DFT results

## chalcopyrite-type ZnSnSb2
GW (G₀W₀@HSE06) results
computed band gap: 0.6 eV
experiment: band gap 0.4 eV (chalcopyrite, 298 K)

## Ba2HgS3(001) surface in Pnma, Hg termination above S, from the bulk band edges
DFT-HSE06 results
VBM depth below vacuum: 6.1 eV

## Ni2O(PO4) in Pnma
r2SCAN+U results
theoretical density: 4.59 g/cm^3

## CuBe2GaTe4 in I-42m
r2SCAN+rVV10 results
shear modulus: 34 GPa
Young's modulus: 86 GPa

## HfMo2Ga2 in P4/mbm
DFT-r2SCAN results
Vzz(Hf): -5.57 ×10²¹ V/m²
Hf quadrupolar asymmetry parameter ηQ: 0.00
absolute value of the nuclear quadrupole coupling constant of hafnium: 454 MHz
highest ν_NQR(Hf): 97.2 MHz
Vzz(Mo): -5.82 ×10²¹ V/m²
Mo quadrupolar asymmetry parameter ηQ: 0.46

## Hf3ZrC2N2 in C2/m, neutral point defect V_Hf (next to 2 C and 4 N), cell size N_atoms = 32
DFT-HSE06 results
density of states N(E) averaged over approximately EF ± 0.4 eV: 0.138 states/eV per atom

## LaCu2ScO2Se2 in P4mm
DFT-r2SCAN results
remark: without LO-TO splitting
maximum zone-center phonon frequency (no LO-TO splitting): 484 1/cm

## AgCu2TaS4 in P-42m
DFT-r2SCAN results
phonon free energy Fph(50 K): 36 meV atom⁻¹
phonon free energy Fph(100 K): 32 meV atom⁻¹
phonon free energy Fph(200 K): 12 meV atom⁻¹
phonon free energy Fph(298 K): -17 meV atom⁻¹
phonon free energy Fph(600 K): -149 meV atom⁻¹
phonon free energy Fph(1000 K): -382 meV atom⁻¹

## R-3m GeSb2Te4(0001) on P212121 BaSiO3(001)
r2SCAN+rVV10 results
interface separation energy: 0.27 J/m^2
shortest film–substrate distance: 3.02 Å
dipole-induced potential shift at the interface: 0.52 eV

## 3R-MoSe2 in R3m, -3% uniaxial strain parallel to [11-20]
rVV10 results
E_strain: 9.607 meV atom⁻¹
σ_uniaxial (tensile > 0): -4.980 GPa

## RbTaTeO6 in P2/c
DFT-r2SCAN results
net spin moment: 0.0 μB/atom

## VMo2B2 in P4/mbm
DFT-HSE06 results
formation energy per atom: -0.7 eV per atom

## RbBaSnNbO6 in F-43m
G₀W₀@r2SCAN results
computed smallest vertical QP gap minus fundamental QP gap (G₀W₀ without e–h interaction): 0.05 eV

## Lu2MgGe2 in P4/mbm, electrons
HSE06 + SOC results
S (900 K, doping 1e+18 cm⁻³): 7 uV/K
S (900 K, doping 1e+19 cm⁻³): 7 uV/K
S (900 K, doping 1e+20 cm⁻³): 7 uV/K
S (900 K, doping 1e+21 cm⁻³): 7 uV/K

## YAG (Y3Al5O12) in Ia-3d, point defect Mo_Y
r2SCAN with HSE06 band edges results
emission bandwidth at room temperature for electron capture by a center of charge +2: 0.71 eV

## V3Zn6Al2Ga in C2/m, at 2 GPa
HISS results
density of states N(E) averaged over approximately EF ± 0.4 eV: 0.207 states/eV per atom

## Ia-3 Mg3P2(110) on Ia-3d Y3Al5O12(110)
r2SCAN+rVV10 results
shortest film–substrate distance: 1.93 Å

## Ga2GeO5 in Cmcm, p-type carriers
r2SCAN + SOC results
maximum PF/τ at room temperature: 16 ×10¹⁰ W/(m K² s)
maximum PF/τ at 600 K: 37 ×10¹⁰ W/(m K² s)
maximum PF/τ at 900 K: 47 ×10¹⁰ W/(m K² s)

## Pt3Sb in I4/mmm, holes
r2SCAN + SOC results
remark: The undoped crystal's own electrons and holes change the coefficient by 10 μV/K or more up to 10²¹ per cm³ at 300 K, up to 10²¹ at 600 K and up to 10²¹ at 900 K, and the second set's often at heavier doping and lower temperature too. Those values, of which some even have their sign reversed, hang on the overlap, and on giving electrons and holes the same relaxation time. HSE06 gives these bands no gap
S (600 K, doping 1e+18 cm⁻³): -8 uV/K
S (600 K, doping 1e+19 cm⁻³): -8 uV/K
S (600 K, doping 1e+20 cm⁻³): -8 uV/K
S (600 K, doping 1e+21 cm⁻³): 0 uV/K

## Rb2CaFeF6 in I4/mmm
r2SCAN+U results
electron DOS mass mde: 0.91 m0
Nc at room temperature: 2.2e+19 cm^-3
separation between the lowest conduction band and the next one of the same spin: 0.00 eV
exchange splitting between the conduction band minima of the two spin channels: 0.10 eV
mh*: 35 m0
valence-band density-of-states effective mass: 17 m0

## Ti4C3O in Cmmm
DFT-r2SCAN results
phonon energy ħω below which 50% of the resistivity ρ(77 K) arises: 27 meV

## Pmmn TaNi3(100) on Fm-3m Au(111)
r2SCAN+rVV10 results
interface separation energy: 3.37 J/m^2
shortest film–substrate distance: 2.51 Å
contact potential across the interface: -0.238 eV

## Ba2PtSn3 in Fmmm
DFT-r2SCAN results
reflectivity (450 nm): 37 %
reflectivity (550 nm): 42 %
reflectivity (633 nm): 43 %
reflectivity (650 nm): 44 %

## Sr3Ir in Cmcm
r2SCAN+rVV10 results
lightness (L*): 75
CIELAB red-green coordinate a*: 0.00
CIE 1976 b* coordinate: 5
CIELAB chroma C*: 5

## Ti6Ir7Ga16 in Fm-3m
DFT-r2SCAN results
small-sphere absorption in water over the 400–700 nm range: 17 μm²/μm³
small-sphere absorption in water over the 700–1350 nm range: 4.5 μm²/μm³

## CoMnGaSe4 in P4122
DFT-r2SCAN results
occupation n_3d per Co atom: 7.7
DOS-weighted average of E − EF over occupied Co 3d states: -1.92 eV
occupation n_3d per Mn atom: 5.3
DOS-weighted average of E − EF over occupied Mn 3d states: -3.38 eV
occupation n_4s per Ga atom: 1.1
DOS-weighted average of E − EF over occupied Ga 4s states: -7.80 eV

## MnFeGe in Pmmn, at 6 GPa
PBEsol+DMFT results
maximum dynamically screened moment of a d shell in the paramagnetic state: 2.819 Bohr magnetons
maximum equal-time d-shell moment: 3.153 Bohr magnetons

## Ti4GeB4N in P6_3/mmc
DFT-r2SCAN results
shear modulus: 166 GPa
Young's modulus: 397 GPa

## ordered Hf0.7Zr0.3 in Immm
DFT-r2SCAN results
interband imaginary permittivity ε″ at 3 eV: 16
interband imaginary permittivity ε″ at 5 eV: 7.7

## CoAu3Sn4 in P-3m1
MACE-MPA-0 (machine-learned potential) results
formation energy per atom: -0.1 eV per atom

## Na3Ti2VSe6 in C2/m
DFT-r2SCAN results
Vzz(Ti): 1.96 ×10²¹ V/m²
Ti quadrupolar asymmetry parameter ηQ: 0.74
absolute value of the nuclear quadrupole coupling constant of titanium: 11.7 MHz
highest ν_NQR(Ti): 2.36 MHz
Vzz(V): 3.08 ×10²¹ V/m²
V quadrupolar asymmetry parameter ηQ: 0.12

## Ba3IrO5 in Immm, 193Ir Mössbauer spectrum
DFT-r2SCAN results
isomer shift at Ir nuclei with respect to a metallic Ir absorber: -1.18 mm/s